First-principles data

Formula; Symmetry; Functional; Total magnetic moment [μB/formula unit]
GaSi3C3N; Pm, #6; DFT (r2SCAN); 0.00
Cu2InGaS4; I-4, #82; DFT (r2SCAN); 0.00